Q: What does r²SCAN+rVV10 give for TiCoSb(110) with a Ge(110) overlayer?
A: The ideal work of separation is 2.90 J/m², the minimum interfacial distance is 2.32 angstrom and the interface dipole (ID) is 0.376 eV.

Task: estimate the r²SCAN+rVV10 result for KLaO₂(10-14) with a BaSiN₂(010) overlayer.
Answer: ideal work of separation 0.66 J/m², minimum interfacial distance 2.67 angstrom and interface dipole (ID) -0.57 eV

Q: What does r²SCAN+rVV10 give for CeO₂(110) with a LaFeO₃(100) overlayer?
A: The ideal work of separation is 1.51 J/m², the minimum interfacial distance is 2.33 angstrom and the interface dipole (ID) is 0.990 eV.

Task: estimate the r²SCAN+rVV10 result for F-43m CdS(110) on P4/nmm AgLaOS(102).
Answer: ideal work of separation 0.81 J/m², minimum interfacial distance 2.25 angstrom and interface dipole (ID) 0.97 eV

Q: What does r²SCAN+rVV10 give for C-terminated tungsten carbide-structured WC(0001) covered by Sb(0001)?
A: The ideal work of separation is 1.65 J/m², the adhesion energy Wad (capped at twice the metal's surface energy) is 0.601 J/m², the contact angle θ is 0 ° and the metal–substrate distance is 1.69 angstrom.

Task: estimate the r²SCAN+rVV10 result for Ca₃BiN(110) with a CuAlTe₂(110) overlayer.
Answer: ideal work of separation 0.687 J/m², minimum interfacial distance 2.85 angstrom and interface dipole (ID) 2.11 eV

Task: estimate the r²SCAN+rVV10 result for TaO₂(110) with a TiSi₂(010) (Cmcm) overlayer.
Answer: ideal work of separation 2.10 J/m² and minimum interfacial distance 1.74 angstrom

Task: estimate the r²SCAN+rVV10 result for FePt(001) with a ScAl₃(100) overlayer.
Answer: ideal work of separation 4.21 J/m², minimum interfacial distance 2.41 angstrom and work function of the film minus that of the substrate -0.774 eV

Q: What does r²SCAN+rVV10 give for SnO(001) with a LiBr(100) overlayer?
A: The ideal work of separation is 0.365 J/m², the minimum interfacial distance is 3.13 angstrom and the interface dipole (ID) is 0.0625 eV.

Q: What does r²SCAN+rVV10 give for AlInAs₂(001) [zincblende (100)] with a Ti₃AlN(100) overlayer (remark: this method failed a lab check: work of separation)?
A: The ideal work of separation is 1.94 J/m².

Task: estimate the r²SCAN+rVV10 result for ZrGeO₄(001) with a ScTaO₄(010) overlayer.
Answer: ideal work of separation 2.50 J/m², minimum interfacial distance 2.14 angstrom and interface dipole (ID) -0.56 eV

Task: estimate the r²SCAN+rVV10 result for TiAl₃(001) with a Li(100) overlayer.
Answer: ideal work of separation 2.01 J/m², minimum interfacial distance 2.70 angstrom and work function of the film minus that of the substrate -1.15 eV

Q: What does r²SCAN+rVV10 give for Fm-3m TbAs(100) on Fm-3m NaCl(100) (remark: this method failed a lab check: work of separation)?
A: The ideal work of separation is 0.282 J/m².

Q: What does r²SCAN+rVV10 give for ZrB₂(0001) with a HfB₂(0001) overlayer, lattice match 4?
A: The ideal work of separation is 9.02 J/m², the minimum interfacial distance is 2.51 angstrom and the work function of the film minus that of the substrate is -1.37 eV.

Q: What does r²SCAN+rVV10 give for FeS₂(100) with a CaO(100) overlayer?
A: The ideal work of separation is 0.454 J/m², the minimum interfacial distance is 3.06 angstrom and the interface dipole (ID) is -0.626 eV.

Q: What does r²SCAN+rVV10 give for NdAlO₃(10-14) with a Pd(110) overlayer (remark: this method failed a lab check: work of separation)?
A: The ideal work of separation is 1.51 J/m².

Q: What does r²SCAN+rVV10 give for Ccce AuSn4(001) on Cmcm CaPtO3(011) (remark: this method failed a lab check: work of separation)?
A: The ideal work of separation is 1.83 J/m².

Q: What does r²SCAN+rVV10 give for GaP(110) with a MgBr₂(0001) overlayer, lattice match 3?
A: The ideal work of separation is 0.168 J/m², the minimum interfacial distance is 3.57 angstrom and the interface dipole (ID) is -0.123 eV.

Q: What does r²SCAN+rVV10 give for TiPtSn(110) with a Cu₃TaS₄(110) overlayer?
A: The ideal work of separation is 1.51 J/m², the minimum interfacial distance is 2.28 angstrom and the interface dipole (ID) is 0.69 eV.

Task: estimate the r²SCAN+rVV10 result for NaF(100) with a HfN(100) overlayer (remark: this method failed a lab check: work of separation).
Answer: ideal work of separation 1.38 J/m²

Task: estimate the r²SCAN+rVV10 result for rutile-structured MgF₂(101) covered by Mo(110) (remark: this method failed a lab check: a work of adhesion's change between two substrates).
Answer: ideal work of separation 0.820 J/m², adhesion energy Wad (capped at twice the metal's surface energy) 0.822 J/m² and contact angle θ 139 °

Q: What does r²SCAN+rVV10 give for Ge₂ON₂(110) with a CuTe(001) overlayer (remark: this method failed a lab check: work of separation)?
A: The ideal work of separation is 0.373 J/m².

Task: estimate the r²SCAN+rVV10 result for F-43m InP(110) on R-3m KErTe2(10-11).
Answer: ideal work of separation 0.362 J/m², minimum interfacial distance 2.81 angstrom and interface dipole (ID) 1.11 eV

Q: What does r²SCAN+rVV10 give for MoSe₂(0001) with a rhombohedral Ga₂O₃(0001) overlayer?
A: The ideal work of separation is 0.443 J/m², the minimum interfacial distance is 2.80 angstrom and the interface dipole (ID) is 0.507 eV.